With r2SCAN, we obtain for NbZnAl in No. 74 a unit-cell volume (Z = 4) of 181.9 Å³ and a volume per atom of 15.16 Å³.
With r2SCAN, we obtain for B3AlNAs2P in Amm2 a conventional cell volume of 202.9 Å³ and a number of atoms in the cell of 16.
With r2SCAN+U, at 300 K with vibrations, we obtain for spinel ZnFe₂O₄ a unit cell volume of 609.3 Å³ and a number of atoms in the cell of 56.
Calculations on ordered Sn₀.₂₅Si₁.₇₅GeC in No. 156 with PET-OMAD-S (machine-learned potential) yield a cell volume V of 242.0 Å³ and a number of atoms in the cell of 16.
With PBEsol, we obtain for zinc-blende SiGe a conventional cell volume of 169.9 Å³, a number of formula units Z of 4 and a volume per atom of 21.24 Å³.
With PET-OMAD-S (machine-learned potential), we obtain for tetragonal WSi2 in I4/mmm a unit cell volume (Z = 2) of 80.27 Å³.
With rSCAN, we obtain for CsCl-type AgLa a volume of the conventional unit cell (2 atoms) of 55.66 Å³.
With r2SCAN, we obtain for YCuIn₂ in No. 139 a unit cell volume (Z = 4) of 341.6 Å³ and a volume per atom of 21.35 Å³.
Calculations on BiVSe₄ in No. 187 with PBE+D3(BJ) yield a unit-cell volume (Z = 1) of 137.9 Å³.
Calculations on LaCu2Pt3 in Cmmm with r2SCAN yield a unit cell volume (Z = 2) of 208.6 Å³.
With r2SCAN, we obtain for ScNiGa₂ in No. 63 a volume of the unit cell (16 atoms) of 244.8 Å³ and a volume per atom of 15.30 Å³.
With HISS, we obtain for Zn3MoN4 in Pmn21 a unit cell volume of 191.9 Å³ and a number of atoms in the cell of 16.
With PBEsol, we obtain for WMoRh₂ in No. 47 a unit cell volume of 57.40 Å³, a number of formula units Z of 1 and a volume per atom of 14.35 Å³.
With SevenNet-l3i5 (machine-learned potential), we obtain for Zn₂NF in No. 141 a cell volume of 184.4 Å³, a number of formula units Z of 4 and a volume per atom of 11.53 Å³.
With r2SCAN, we obtain for WNiP2 in P63/mmc a unit cell volume (Z = 2) of 107.4 Å³.
With r2SCAN, we obtain for MgNiAgIn in No. 216 a volume of the unit cell (16 atoms) of 263.8 Å³ and a volume per atom of 16.49 Å³.
Calculations on MgCoGe in No. 129 with r2SCAN yield a cell volume V of 90.96 Å³ and a number of atoms in the cell of 6.
Calculations on AlB₃As₄ in No. 160 with GFN1-xTB (tight binding) yield a unit cell volume (hexagonal axes, 24 atoms) of 360.6 Å³.
With PBEsol, we obtain for CsVAs₂O₇ in No. 5 a cell volume (22 atoms) of 414.2 Å³.
Calculations on ordered Cs₀.₅Na₀.₅Mg₀.₅Cd₀.₅Sb in No. 8 with r2SCAN yield a unit-cell volume (12 atoms) of 391.0 Å³.
Calculations on TiVSiC in No. 164 with r2SCAN yield a volume of the unit cell of 96.08 Å³, a number of atoms in the cell of 8 and a volume per atom of 12.01 Å³.
Calculations on Ni₂NbAl in No. 225 with optB86b-vdW yield a cell volume V (16 atoms) of 211.7 Å³.
Calculations on NaBiO₃ in No. 161 with MACE-MPA-0+D3(BJ) (machine-learned potential) yield a unit-cell volume (hexagonal axes, 30 atoms) of 402.7 Å³.
With BEEF-vdW, we obtain for Cd3Hg2SSe4 in R3m a conventional cell volume (hexagonal axes) of 908.3 Å³, a number of formula units Z of 3 and a volume per atom of 30.28 Å³.